crystal & space group & functional & result \\
\hline
Cs$_{4}$La$_{3}$YS$_{8}$ & R$\bar{3}$m, no. 166 & DFT-HSE06 & theoretical band gap 3.22 eV \\
CsRbAs$_{2}$P & Fmmm, no. 69 & r2SCAN+rVV10 & nearest neighbours (As–P) 2.27 Å; nearest neighbours (Rb–P) 3.53 Å; nearest neighbours (Cs–P) 3.75 Å \\
V$_{3}$Mo$_{3}$Al$_{2}$ & R32, no. 155 & DFT-r2SCAN & Curie temperature 63 K; mean field temperature 73 K; Curie Weiss temperature 73 K; magnon bandwidth 164 meV \\
SnCuYS₃ & Ama2 & DFT-r2SCAN & spontaneous polarisation 35.7 μC/cm²; switching barrier upper bound 22.5 meV/atom; polar well depth upper bound 22.5 meV/atom; ideal switching field upper bound 7.4 MV/cm; non-polar reference's energy above the crystal 22.5 meV/atom \\
ordered ZnCl$_{1.5}$Br$_{0.5}$ & Pmm2, no. 25 & rVV10 & lowest optical phonon at the zone centre (negative if imaginary) 37.04 cm⁻¹ \\
Y$_{3}$InTe & P2$_{1}$/m, no. 11 & r2SCAN+rVV10 & mean interband ε2 from 800 to 2500 nm 26 \\
Sr2AlRuO6 & Fm-3m & DFT-r2SCAN & field gradient Vzz (O) 7.98 ×10²¹ V/m²; field gradient's asymmetry (O) 0.04; quadrupole coupling size (O) 4.94 MHz; highest NQR line (O) 1.48 MHz \\
Li$_{3}$GeSb$_{3}$Te$_{7}$ & P3m1, no. 156 & DFT-r2SCAN & bulk modulus 26 GPa \\